Compound  Space group  Theory  Result
Ba2BiFeS5  Pnma  r2SCANh  volume of the conventional unit cell 979.6 Å³; number of formula units Z 4
C10H16ClN2S4Sb  P-1  r2SCAN+rVV10  volume of the conventional unit cell 756.8 Å³; number of formula units Z 2; volume per atom 11.13 Å³